crystal & symmetry & case & method & remark & (+2/+1) double donor level above the valence band [eV] & (+2/+1) double donor level below the conduction band [eV] & (+1/0) donor level above the valence band [eV] & (+1/0) donor level below the conduction band [eV] \\
\hline
trigonal GaInAg$_2$O$_4$ & No. 164 & In antisite on the Ag site & HSE06 & further charges may be stable & 0.81 & 0.94 & 1.17 & 0.58 \\